{"compound": "rhombohedral Mo2Ti3", "space_group": "R-3m", "system": "ε_biax = +1% in the (0001) plane", "method": "r2SCAN", "average DOS within approximately ±0.2 eV of the Fermi level [states/eV per atom]": 1.184, "strain energy Es [meV/atom]": 2.929, "mean in-plane stress (negative in compression) [GPa]": 2.900}
{"compound": "γ''-Ni3Nb", "system": "uniaxial strain ε = +0.5% along [110]", "method": "PET-OMat-S (machine-learned potential)", "remark": "without LO-TO splitting", "ω_max(Γ) [cm⁻¹]": 238}